DFT results

Q: What does r2SCAN meta-GGA give for AgPd5Te (P4/mmm)?
A: The ωp is 5.00 eV, the rms band velocity at the Fermi level is 6.65 ×10⁵ m/s, the resistivity–mean free path product (ρλ) is 13.9 ×10⁻¹⁶ Ω m², the minimum plasma frequency is 4.52 eV, the ωp,max is 5.85 eV and the ρλ product along the best axis is 10.1 ×10⁻¹⁶ Ω m².

Q: What does r2SCAN+rVV10 give for Ni2AsSe2 (P6_3/mmc)?
A: The formation enthalpy is -0.34 eV per atom.

Q: What does HSE06+D3(BJ) give for a neutral S vacancy (site 3 of 5) in Hf5S5Se3Te2 (Cm) (30-atom cell, from the pure elements) (remark: doubtful: it includes the strain energy of another functional's geometry)?
A: The formation energy E_f is 5.15 eV.

Task: estimate the r2SCAN+U+rVV10 result for MoSCl3 (C2/c).
Answer: net magnetic moment μ 0.00 Bohr magnetons per atom

Q: What does r2SCAN meta-GGA give for B2AsP (I-42d)?
A: The wavenumber of the highest-lying longitudinal polar phonon is 793 cm^-1.

Q: What does r2SCAN+rVV10 give for AgBiSnSeS2 (P3m1)?
A: The rigidity modulus is 18 GPa and the tensile modulus is 48 GPa.

Q: What does r2SCAN meta-GGA give for CuNi2Sc (I4/mmm)?
A: The L* is 81, the a* (CIELAB colour) is 1, the colour coordinate b* is 3 and the C* is 3.

Q: What does r2SCAN meta-GGA give for Ag2AuF (R3m)?
A: The Fermi-level DOS including spin-orbit effects is 0.16 per eV per atom.

Q: What does r2SCAN meta-GGA give for CaPtOF2 (Pmn21) (remark: without spin-orbit coupling)?
A: The theoretical VBM–CBM gap is 0.00 eV.

Q: What does r2SCAN meta-GGA give for Ca4Au3Sn (Pmm2)?
A: The rigidity modulus is 20.9 GPa, the tensile modulus is 54.8 GPa, the negative ratio of transverse to axial strain is 0.31, the crystallographic density Dx is 6.88 g/cm3, the hydrostatic bulk modulus is 47.7 GPa and the AU is 0.72.

Q: What does r2SCAN shifted to the HSE06 gap give for Tl2AmP4O12 (I-4)?
A: The refractive index perpendicular to the c axis at 589 nm is 1.79 and the refractive index nc at 589 nm is 1.74.

Q: What does MACE-MPA-0 (machine-learned potential) give for Zn2Au3AgMg2Sr2 (C2)?
A: The formation enthalpy is -0.47 eV per atom.